Computed values

Cu3Ga2Se6O18 (P21/c); r2SCAN meta-GGA; stiffness coefficient c11 150 GPa; stiffness coefficient c12 40.8 GPa; stiffness coefficient c13 49.9 GPa; stiffness coefficient c22 81.3 GPa; stiffness coefficient c23 35.3 GPa; stiffness coefficient c33 87.7 GPa
AuPt5Si (P4/mmm); r2SCAN meta-GGA; real part of the dielectric function at 633 nm -10; optical dielectric constant (imaginary part, 633 nm) 20
Ca4SbPO (I4mm), conduction-band electrons; HSE06 with spin–orbit coupling; thermopower at room temperature for a doping level of 1e+18 cm⁻³ -358 μV/K; thermopower at room temperature for a doping level of 1e+19 cm⁻³ -173 μV/K; thermopower at room temperature for a doping level of 1e+20 cm⁻³ -52 μV/K
CeCs2S3 (Cmcm); r2SCAN+rVV10 shifted to the HSE06 gap; refractive index na at 589 nm 2.20; refractive index at 589 nm for light polarized along b 2.45; RI at 589 nm (along c) 2.55
RuCa6O8 (I4/mmm), neutral point defect H_i, 30-atom supercell; r2SCAN meta-GGA (remark: doubtful: the average over energy may be far from the value at the Fermi level itself, and can even change the other way); mean density of states in a window of roughly ±0.4 eV centred on EF 0.117 states/eV per atom; spin polarisation in the vicinity of the Fermi level -84.76 %
CoSbS (P213), (110) surface, no spin; r2SCAN+rVV10 (remark: may be polar); specific surface energy 1.4 J/m2
Sn2Cu2Sr (C2/m); PBEsol with spin–orbit coupling; free-carrier plasma frequency 4.9 eV; Fermi velocity vF (rms) 0.72 ×10⁶ m/s; logarithmic average phonon frequency ω_log 11 meV; coupling-weighted RMS phonon energy 13 meV; EPC constant λ × second moment of the phonon energy ⟨ω²⟩ 60 meV²; energy below which phonons contribute 50% of the EPC constant λ 11 meV
TeSe4 (Cc); r2SCAN+rVV10; conduction-band effective mass 1.50 m0
Pt3Sc2Si2 (Pbam); r2SCAN meta-GGA; imaginary part of the dielectric constant due to interband transitions at 0.5 eV 0.92; imaginary part of the dielectric constant due to interband transitions at 0.75 eV 1.3; imaginary part of the dielectric constant due to interband transitions at 1 eV 14; imaginary part of the dielectric constant due to interband transitions at 1.25 eV 23; imaginary part of the dielectric constant due to interband transitions at 1.5 eV 19; imaginary part of the dielectric constant due to interband transitions at 2 eV 27
CeRbSiS4 (P21); r2SCAN+rVV10; occupation n_4p per Rb atom 6.0; occupied Rb 4p band center relative to the valence band maximum -11.34 eV; occupation n_5d per Ce atom 1.7; occupation n_4f per Ce atom 1.2; occupied Ce 4f band center relative to the valence band maximum -0.30 eV; occupation n_3p per Si atom 2.2
WMnBaO6 (P312), uniaxial strain ε = -1% along [11-20]; HSEsol; largest on-site spin moment 2.935 μ_B
wurtzite-stannite SnZnCu2S4; r2SCAN with spin–orbit coupling (remark: The undoped crystal's own electrons and holes change the coefficient by 10 μV/K or more up to 10¹⁹ per cm³ at 600 K and up to 10²⁰ at 900 K, and the second set's often at heavier doping and lower temperature too. Those values, of which some even have their sign reversed, hang on the gap, and on giving electrons and holes the same relaxation time. r2SCAN usually makes a gap too narrow. HSE06 gives these bands a gap of 1.22 eV); equilibrium electron-hole pair density of the undoped crystal at room temperature 3.4e+15 cm⁻³; equilibrium electron-hole pair density of the undoped crystal at 600 K 5.2e+17 cm⁻³; equilibrium electron-hole pair density of the undoped crystal at 900 K 4.1e+18 cm⁻³